DFT results

r²SCAN+rVV10 gives Tl<sub>2</sub>Hg<sub>3</sub>S<sub>4</sub> (C2/c, #15) a cell volume of 918.4 Å³ and a number of atoms in the cell of 36.
PBEsol gives ordered Mg<sub>0.5</sub>Cd<sub>0.5</sub>C<sub>6</sub> (P6/mmm, #191) a unit cell volume (14 atoms) of 165.6 Å³ and a volume per atom of 11.83 Å³.
revPBE+D3 gives KPb<sub>2</sub>Cl<sub>5</sub> (P2<sub>1</sub>/c, #14) (remark: it relaxed far from the starting structure) a volume of the unit cell of 880.3 Å³ and a number of formula units Z of 4.
PET-OMat-S (machine-learned potential) gives Y<sub>3</sub>Sc<sub>2</sub>InN<sub>6</sub> (P2/m, #10) a unit cell volume (Z = 1) of 161.7 Å³ and a volume per atom of 13.47 Å³.